crystal, symmetry, case, theory, work function [eV]
orthorhombic CuZr2Si4, "Cmcm, No. 63", (170) slab, DFT-r2SCAN, 4.32
AuAsTe, C2/m, "(001) surface, 19.7 Å film", DFT-r2SCAN, 4.52